Calculated properties

[DFT-r2SCAN] La3NbO7 [Cmcm, no. 63]: unit-cell volume (Z = 4) = 657.2 Å³
[MS-PBEl] Si5C3 [I-42m, no. 121]: unit cell volume = 200.9 Å³, number of formula units Z = 2
[MACE-MPA-0+D3(BJ) (machine-learned potential)] W2S2SeTe [P3m1, no. 156]: conventional cell volume = 121.3 Å³, number of atoms in the cell = 6, volume per atom = 20.22 Å³
[PET-MAD-S 1.6 (machine-learned potential)] GaBP2 [R3m, no. 160]: conventional cell volume (hexagonal axes) = 377.4 Å³, number of formula units Z = 6